Simulation summary

Calculations on Ag₂KLaSb₂ (space group P3̄m1) with r2SCAN+rVV10 shifted to the HSE06 gap yield a calculated offset of the absorption onset above the band gap of 1.08 eV, a threshold energy for direct absorption of 10 per micrometer of 1.61 eV, a direct absorption coefficient at 589 nm of 30 per μm and a photovoltaic efficiency limit of a 0.5 μm film from direct optical transitions of 0.7 %. With r2SCAN+rVV10 shifted to the HSE06 gap, we obtain for Cu₂MgSnTe₄ (space group Pmn2₁) a calculated offset of the absorption onset above the band gap of 0.10 eV, a threshold energy for direct absorption of 10 per micrometer of 1.65 eV, a direct absorption coefficient at 589 nm of 17 per μm and a photovoltaic efficiency limit of a 0.5 μm film from direct optical transitions of 28.5 %. With r2SCAN+U shifted to the HSE06 gap, we obtain for MnNa₄O₆Te (space group C2) a calculated offset of the absorption onset above the band gap of 1.35 eV, a threshold energy for direct absorption of 10 per micrometer of 5.30 eV, a direct absorption coefficient at 589 nm of 0.00 per μm and a photovoltaic efficiency limit of a 0.5 μm film from direct optical transitions of 1.7 %. Calculations on CeCsLiS₃ (space group P2₁/m) with r2SCAN+rVV10 shifted to the HSE06 gap yield a calculated offset of the absorption onset above the band gap of 0.23 eV, a threshold energy for direct absorption of 10 per micrometer of 2.80 eV, a direct absorption coefficient at 589 nm of 0.00 per μm and a photovoltaic efficiency limit of a 0.5 μm film from direct optical transitions of 12.4 %. Calculations on Ag₃C₂O₈ (space group P2₁/c) with r2SCAN shifted to the HSE06 gap yield a calculated offset of the absorption onset above the band gap of 0.29 eV, a threshold energy for direct absorption of 10 per micrometer of 1.23 eV, a direct absorption coefficient at 589 nm of 2.8 per μm and a photovoltaic efficiency limit of a 0.5 μm film from direct optical transitions of 22.7 %. With r2SCAN shifted to the HSE06 gap, we obtain for LiCuPdCl6 (space group P42nm) a calculated offset of the absorption onset above the band gap of 0.03 eV, a threshold energy for direct absorption of 10 per micrometer of 1.79 eV, a direct absorption coefficient at 589 nm of 34 per μm and a photovoltaic efficiency limit of a 0.5 μm film from direct optical transitions of 30.2 %. With r2SCAN shifted to the HSE06 gap, we obtain for As₃LaZn₃ (space group P6₃/mmc) a calculated offset of the absorption onset above the band gap of 0.88 eV, a threshold energy for direct absorption of 10 per micrometer of 2.04 eV, a direct absorption coefficient at 589 nm of 12 per μm and a photovoltaic efficiency limit of a 0.5 μm film from direct optical transitions of 8.2 %. Calculations on KNaS₄W (space group P2₁/m) with r2SCAN+rVV10 shifted to the HSE06 gap yield a calculated offset of the absorption onset above the band gap of 0.29 eV, a threshold energy for direct absorption of 10 per micrometer of 3.04 eV, a direct absorption coefficient at 589 nm of 0.00 per μm and a photovoltaic efficiency limit of a 0.5 μm film from direct optical transitions of 5.9 %. Calculations on aleksite (Bi₂PbS₂Te₂) with r2SCAN+rVV10 shifted to the HSE06 gap yield a calculated offset of the absorption onset above the band gap of 0.48 eV, a threshold energy for direct absorption of 10 per micrometer of 1.82 eV, a direct absorption coefficient at 589 nm of 22 per μm and a photovoltaic efficiency limit of a 0.5 μm film from direct optical transitions of 19.8 %. Calculations on Li₂O₆RuTe (space group Pnn2) with r2SCAN shifted to the HSE06 gap yield a calculated offset of the absorption onset above the band gap of 0.04 eV, a threshold energy for direct absorption of 10 per micrometer of 1.80 eV and a photovoltaic efficiency limit of a 0.5 μm film from direct optical transitions of 23.8 %. With r2SCAN+rVV10 shifted to the HSE06 gap, we obtain for GaLiRb₂Sb₂ (space group Ibam) a calculated offset of the absorption onset above the band gap of 0.45 eV, a threshold energy for direct absorption of 10 per micrometer of 2.28 eV, a direct absorption coefficient at 589 nm of 7.1 per μm and a photovoltaic efficiency limit of a 0.5 μm film from direct optical transitions of 20.3 %. With r2SCAN+U shifted to the HSE06 gap, we obtain for CaO₁₃P₃V₃ (space group P2₁) a calculated offset of the absorption onset above the band gap of 0.56 eV, a threshold energy for direct absorption of 10 per micrometer of 5.12 eV, a direct absorption coefficient at 589 nm of 0.00 per μm and a photovoltaic efficiency limit of a 0.5 μm film from direct optical transitions of 8.1 %. Calculations on FrPo₂Ti (space group C2/c) with r2SCAN+rVV10 shifted to the HSE06 gap yield a calculated offset of the absorption onset above the band gap of 0.18 eV, a threshold energy for direct absorption of 10 per micrometer of 2.54 eV and a photovoltaic efficiency limit of a 0.5 μm film from direct optical transitions of 20.6 %. Calculations on BiNiV2O8 (space group P-3m1) with r2SCAN+U shifted to the HSE06 gap yield a calculated offset of the absorption onset above the band gap of 1.18 eV, a threshold energy for direct absorption of 10 per micrometer of 2.44 eV, a direct absorption coefficient at 589 nm of 0.88 per μm and a photovoltaic efficiency limit of a 0.5 μm film from direct optical transitions of 7.5 %. With r2SCAN shifted to the HSE06 gap with spin–orbit coupling, we obtain for BaPb₅S₆ (space group C2/m) a calculated offset of the absorption onset above the band gap of 0.20 eV, a threshold energy for direct absorption of 10 per micrometer of 1.75 eV, a direct absorption coefficient at 589 nm of 20 per μm and a photovoltaic efficiency limit of a 0.5 μm film from direct optical transitions of 27.5 %. With r2SCAN shifted to the HSE06 gap, we obtain for GeLa₂N₅Nb (space group Cmc2₁) a calculated offset of the absorption onset above the band gap of 0.39 eV, a threshold energy for direct absorption of 10 per micrometer of 2.73 eV, a direct absorption coefficient at 589 nm of 3.3 per μm and a photovoltaic efficiency limit of a 0.5 μm film from direct optical transitions of 19.6 %.